Computed values

| crystal | space group | theory | remark | result |
|---|---|---|---|---|
| Sr₂Bi₂S₅ | C2/m, monoclinic | r2SCAN meta-GGA | - | mass density 4.861 g/cm³; mean nearest-neighbor separation 2.811 angstrom; a-axis lattice constant 14.31 angstrom; unit cell dimension b 5.258 angstrom; c-axis lattice parameter 8.438 angstrom; lattice parameter β (conventional cell) 125.8 ° |
| a-(Al₀.₇₇Y₀.₂₃)₂O₃ | - | r²SCAN+rVV10 | a learned potential made the glass | ρ 3.66 g/cm³ |